Simulation summary

| Formula | Space group | Case | Theory | Remark | E_f (close antisite pair) [eV] |
|---|---|---|---|---|---|
| Ba2NiSi3 | P-62m | Ni and Si on each other's sites, charge: 0 | r2SCAN | - | 2.29 |
| orthorhombic cobalt uranium sulfide (CoUS3) | Pnma | cobalt–uranium anti-site defect pair, charge: 0 | r2SCAN | - | 2.56 |
| V2SiO5 | Fddd | Si and V on each other's sites, charge: 0 | r²SCAN+U | - | 2.72 |
| monoclinic copper niobium oxide (CuNb13O33) | C2/m | copper–niobium anti-site defect pair, charge: 0 | r2SCAN | ends as another defect, in which an exchanged atom lies far from the site that it was given | 3.77 |
| rhombohedral Bi2GeS4 | R-3m | bismuth–germanium anti-site defect pair, charge: 0 | r²SCAN+rVV10 | - | -0.04 |
| monoclinic barium telluride (Ba6Te5) | C2/m | barium–tellurium anti-site defect pair, charge: 0 | r²SCAN+rVV10 | ends as another defect, in which an exchanged atom lies far from the site that it was given | 3.57 |
| δ1-molybdenum mononitride | - | molybdenum–nitrogen anti-site defect pair, charge: 0 | r2SCAN | ends as another defect, in which an exchanged atom lies far from the site that it was given | 7.41 |
| rhombohedral CdGaSbS | R3m | cadmium–gallium anti-site defect pair, charge: 0 | r²SCAN+rVV10 | - | 1.26 |
| MoPt2-type VPt2 | - | platinum–vanadium anti-site defect pair, charge: 0 | r2SCAN | - | 1.21 |
| monoclinic magnesium zirconium fluoride (MgZr2F10) | C2/c | magnesium–zirconium anti-site defect pair, charge: 0 | r2SCAN | - | 1.21 |
| monoclinic cobalt aluminum silicide (CoAlSi) | P2_1/m | aluminum–silicon anti-site defect pair, charge: 0 | r2SCAN | - | 0.23 |
| cubic C12A7 electride (Ca6Al7O16) | I-43d | aluminum–calcium anti-site defect pair, charge: 0 | r2SCAN | - | 3.49 |
| orthorhombic Nb4BC2 | Cmcm | boron–niobium anti-site defect pair, charge: 0 | r2SCAN | - | 9.09 |
| Hf2Ag | I4/mmm | Ag and Hf on each other's sites, charge: 0 | r2SCAN | - | 2.61 |
| cubic perovskite SrNbO3 | Pm-3m | Nb and Sr on each other's sites, charge: 0 | r2SCAN | ends as another defect, in which an exchanged atom lies far from the site that it was given | 5.12 |